Calculations on Nb2CrFe3 (P63/mmc, #194) with DFT-PBEsol (remark: without LO-TO splitting) yield an ω_max(Γ) of 330 1/cm.
With r²SCAN+rVV10, we obtain for Fr2LiNbS4 (P-1, #2) a n(Nb 4d) per atom summed over filled states of 3.9, a n(S 3p) per atom summed over filled states of 4.8 and a centre of gravity of the occupied S 3p states with respect to the top of the valence band of -1.33 eV.
Calculations on Fe7Co (P2/m, #10) with DFT (r2SCAN) yield a partial DOS of Fe 3d states at EF per eV and Fe atom of 0.59 and a partial DOS of Co 3d states at EF per eV and Co atom of 0.30.
Calculations on Sc2Pt9In (P4/mmm) with DFT (r2SCAN) yield a lightness (L*) of 82, a CIELAB red-green coordinate a* of 0.00, a CIELAB b* (+ yellow, − blue) of -4 and a C*ab of 4.
Calculations on InTa3S6 (P63/mcm) with DFT (r2SCAN) yield a partial DOS of In 5s states at EF per eV and In atom of 0.069, a partial DOS of In 5p states at EF per eV and In atom of 0.058, a partial DOS of Ta 5d states at EF per eV and Ta atom of 1.05 and a partial DOS of S 3p states at EF per eV and S atom of 0.13.
Calculations on KB3SeO7 (P21/c) with DFT (r2SCAN) yield a frequency of the most intense IR-active phonon of 1227 1/cm, a band strength A of the most intense IR absorption of 1801 km/mol, a total infrared intensity of 8916 km/mol and a largest ωLO among the polar modes of 1538 1/cm.
With r²SCAN+U, we obtain for Rb3Zn2VF9 (P-3m1, #164) a convex hull distance ΔE_hull of 1 meV per atom and a density of 4.78 g/cc.
Calculations on PtP (R-3m, #166) (-4.5% (0001) biaxial strain) with DFT (r2SCAN) yield a unit cell dimension a of 3.755 Å, a length of lattice vector c of 17.18 Å, a density of 10.74 g/cc, a mean NN distance of 2.308 Å, a d_min(P–first shell) of 2.308 Å and a longest P bond length in the first coordination shell of 3.207 Å.